Simulation summary

Q: What does PBEsol on HSE06 bands + SOC give for holes in α-Li$_{2}$O (remark: The power factor isn't converged with the carriers' mesh of wavevectors)?
A: The density of states mass of all valleys at 300 K is 5.2 m_e, the effective density of states at 300 K is 29 ×10¹⁹ per cm³, the modelled Seebeck coefficient at 1e18 per cm3 at 300 K is 670 μV/K, the modelled highest power factor at 300 K is 24 μW/(cm K²), the electronic permittivity is 2.70 and the static permittivity is 7.0.